DFT results

Formula  Space group  Theory  Result
CuZrSnS4  Imma  r²SCAN  electrons per atom (filled shells, Cu 3d) 9.7; band centre from the Fermi level (filled shells, Cu 3d) -2.18 eV; electrons per atom (filled shells, Zr 4d) 2.6; electrons per atom (filled shells, Sn 5s) 1.5; band centre from the Fermi level (filled shells, Sn 5s) -6.89 eV; electrons per atom (filled shells, Sn 5p) 1.8
KGa(PO4)F  Pna21  r²SCAN  electrons per atom (filled shells, K 3p) 6.0; band centre from the valence band top (filled shells, K 3p) -10.97 eV; electrons per atom (filled shells, Ga 4s) 0.5; band centre from the valence band top (filled shells, Ga 4s) -7.16 eV; electrons per atom (filled shells, Ga 4p) 0.7; band centre from the valence band top (filled shells, Ga 4p) -5.03 eV
Ti3Te5  P-1, No. 2  r2SCAN+rVV10  electrons per atom (filled shells, Ti 3d) 2.9; band centre from the Fermi level (filled shells, Ti 3d) -2.26 eV; electrons per atom (filled shells, Te 5s) 1.8; band centre from the Fermi level (filled shells, Te 5s) -11.54 eV; electrons per atom (filled shells, Te 5p) 4.4; band centre from the Fermi level (filled shells, Te 5p) -3.19 eV
Al2EuCeO6  Imm2, No. 44  r²SCAN  electrons per atom (filled shells, Eu 4f) 6.4; band centre from the Fermi level (filled shells, Eu 4f) -0.87 eV; electrons per atom (filled shells, Al 3p) 0.6; band centre from the Fermi level (filled shells, Al 3p) -5.77 eV; electrons per atom (filled shells, O 2p) 5.0; band centre from the Fermi level (filled shells, O 2p) -4.07 eV
Au4YSi2  Cmmm, No. 65  r²SCAN  electrons per atom (filled shells, Y 4d) 2.1; band centre from the Fermi level (filled shells, Y 4d) -3.15 eV; electrons per atom (filled shells, Au 5d) 9.6; band centre from the Fermi level (filled shells, Au 5d) -5.26 eV; electrons per atom (filled shells, Si 3p) 3.1; band centre from the Fermi level (filled shells, Si 3p) -4.56 eV
SnRbClF2  Cm, No. 8  r2SCAN+rVV10  electrons per atom (filled shells, Cl 3p) 5.6; band centre from the valence band top (filled shells, Cl 3p) -2.14 eV; electrons per atom (filled shells, F 2p) 5.7; band centre from the valence band top (filled shells, F 2p) -3.72 eV
Ca2Ir2Zn3Ga  Cm  r²SCAN  electrons per atom (filled shells, Ir 5d) 8.6; band centre from the Fermi level (filled shells, Ir 5d) -2.38 eV; electrons per atom (filled shells, Zn 3d) 10; band centre from the Fermi level (filled shells, Zn 3d) -7.24 eV; electrons per atom (filled shells, Ga 4s) 1.5; band centre from the Fermi level (filled shells, Ga 4s) -6.60 eV
Ga2Pu  P6/mmm, No. 191  r²SCAN  electrons per atom (filled shells, Pu 6d) 2.2; band centre from the Fermi level (filled shells, Pu 6d) -2.52 eV; electrons per atom (filled shells, Pu 5f) 5.3; band centre from the Fermi level (filled shells, Pu 5f) -1.13 eV; electrons per atom (filled shells, Ga 4s) 0.9; band centre from the Fermi level (filled shells, Ga 4s) -6.88 eV